Simulation summary

When Sc6PdTe2 (P-62m) is calculated with r²SCAN, the total spin magnetic moment with spin-orbit coupling is 0.52 μB per formula unit.
When Ag3TeBr2Cl6 (C2/m) is calculated with r²SCAN+rVV10, the total spin magnetic moment with spin-orbit coupling is 0.35 μB per formula unit.
We ran r²SCAN on Ga5InAc3O14 (P321) and found that its total spin magnetic moment with spin-orbit coupling is 0.97 μB per formula unit.
When Ag6SbO6 (P-31c) is calculated with r²SCAN, the total spin magnetic moment with spin-orbit coupling is 0.98 μB per formula unit.
When Co4Ta3B7 (Cmcm) is calculated with r²SCAN, the total spin magnetic moment with spin-orbit coupling is 1.09 μB per formula unit.
We ran r²SCAN+rVV10 on Ti3AsTe3 (P63/m) and found that its total spin magnetic moment with spin-orbit coupling is 0.94 μB per formula unit.
We ran r²SCAN on Sn2IrY3 (Pnma) and found that its total spin magnetic moment with spin-orbit coupling is 0.25 μB per formula unit.
We ran r²SCAN on RuHf2B2 (P4/mbm) and found that its total spin magnetic moment with spin-orbit coupling is 0.05 μB per formula unit.
We ran r²SCAN on Pu2Rb2O7 (Imma) and found that its total spin magnetic moment with spin-orbit coupling is 2.88 μB per formula unit.
When Sn2Ac5O12 (C2/m) is calculated with r²SCAN, the total spin magnetic moment with spin-orbit coupling is 0.80 μB per formula unit.
We ran r²SCAN on Sr8Ir2In (C2/m) and found that its total spin magnetic moment with spin-orbit coupling is 0.93 μB per formula unit.
When Y6IrSn2 (P-62m) is calculated with r²SCAN, the total spin magnetic moment with spin-orbit coupling is 1.83 μB per formula unit.